| crystal | space group | case | functional | remark | result |
|---|---|---|---|---|---|
| CaAuSi₂ | No. 11 | - | r²SCAN | - | shear modulus G 47.0 GPa; modulus of elasticity in tension 120 GPa; Poisson's ratio (μ) 0.27; calculated density 6.22 g/cm^3; incompressibility K 87.1 GPa; universal anisotropy factor AU 0.24 |
| Na5Al3F14 | P4/mnc | - | r²SCAN | - | axial strain εa (%) at a volume strain of 1% 0.34; Δc/c0 in percent at a ΔV/V0 of 1% 0.32 |
| SrCaZnAs₂ | No. 36 | - | HSE06 + spin-orbit coupling | - | σ/τ at zero doping and T = 600 K 2.2e-05 ×10¹⁸ per Ω m s; σ/τ at zero doping and T = 900 K 0.0024 ×10¹⁸ per Ω m s |
| Mg2GeO4 | R-3 | neutral Mg vacancy (site 2 of 2), 42-atom cell, from the pure elements | HSE | doubtful: it includes the strain energy of another functional's geometry | formation energy E_f 8.81 eV |